Formula; Space group; System; Theory; Result
Cu₂STe; No. 160; 3 GPa; r²SCAN; density of states N(E) averaged over approximately E_F ± 0.4 eV 0.675 states/eV per atom
Pt₂CaSi₄; No. 62; -; r²SCAN; "Ca 3d partial density of states at the Fermi level per eV per Ca atom 0.059; Pt 5d partial density of states at the Fermi level per eV per Pt atom 0.050; Si 3p partial density of states at the Fermi level per eV per Si atom 0.075"